## orthorhombic V3B4(001)/cubic GaAs(110)
r²SCAN+rVV10 results
remark: this method failed a lab check: work of separation
W_sep: 2.92 J m-2

## I4/mmm WSi2(001) on Pm-3m NbRh3(110)
r²SCAN+rVV10 results
W_sep: 5.29 J m-2
shortest interatomic distance across the interface: 2.19 Å
contact potential difference Φ(WSi2) − Φ(NbRh3): 0.258 eV

## Pm-3m HfIr3(100) on Pnma ZrPtGe(100)
r²SCAN+rVV10 results
W_sep: 5.47 J m-2
shortest interatomic distance across the interface: 2.49 Å
contact potential difference Φ(HfIr3) − Φ(ZrPtGe): 1.52 eV

## orthorhombic YF3(010)/rhombohedral RbNdO2(10-14)
r²SCAN+rVV10 results
W_sep: 0.622 J m-2
shortest interatomic distance across the interface: 2.08 Å
interface dipole: 1.84 eV

## rhombohedral MoB2(01-12)/tetragonal LuVO4(100)
r²SCAN+rVV10 results
remark: this method failed a lab check: work of separation
W_sep: 1.76 J m-2

## hexagonal Ru(10-11)/rhombohedral Al2O3(11-23), coincidence cell 2
r²SCAN+rVV10 results
remark: this method failed a lab check: work of separation
W_sep: 2.50 J m-2

## cubic LaMg(100)/tetragonal SnO(001)
r²SCAN+rVV10 results
remark: this method failed a lab check: work of separation
W_sep: 0.93 J m-2

## cubic ZrRu(100)/tetragonal PdSe(001)
r²SCAN+rVV10 results
remark: this method failed a lab check: work of separation
W_sep: 3.76 J m-2

## I4/mmm WSi2(001) on R-3m AgInO2(01-12)
r²SCAN+rVV10 results
remark: this method failed a lab check: work of separation
W_sep: 2.61 J m-2

## Fm-3m Au(100) on Fm-3m LaS(100)
r²SCAN+rVV10 results
W_sep: 2.19 J m-2
shortest interatomic distance across the interface: 3.22 Å
contact potential difference Φ(Au) − Φ(LaS): 3.19 eV

## AlB2-type YSi2(10-11)/orthorhombic CoGe2(201)
r²SCAN+rVV10 results
W_sep: 1.99 J m-2
shortest interatomic distance across the interface: 2.17 Å
contact potential difference Φ(YSi2) − Φ(CoGe2): -0.643 eV

## cubic ZnSe(100)/defect chalcopyrite ZnIn2Se4(100), coincidence cell 2
r²SCAN+rVV10 results
W_sep: 1.55 J m-2
shortest interatomic distance across the interface: 2.38 Å
interface dipole: 0.624 eV

## cubic NiAl(110)/tetragonal SnO2(100)
r²SCAN+rVV10 results
remark: this method failed a lab check: work of separation
W_sep: 2.16 J m-2

## hexagonal TaS2(0001)/hexagonal ZrB2(10-11)
r²SCAN+rVV10 results
W_sep: 1.82 J m-2
shortest interatomic distance across the interface: 1.94 Å
contact potential difference Φ(TaS2) − Φ(ZrB2): 2.04 eV

## hexagonal LaZn5(0001)/hexagonal Zr(0001)
r²SCAN+rVV10 results
W_sep: 3.67 J m-2
shortest interatomic distance across the interface: 2.83 Å
contact potential difference Φ(LaZn5) − Φ(Zr): 0.00 eV

## orthorhombic Sr2Si(100)/cubic CdTe(110)
r²SCAN+rVV10 results
W_sep: 1.18 J m-2
shortest interatomic distance across the interface: 2.51 Å
interface dipole: -1.90 eV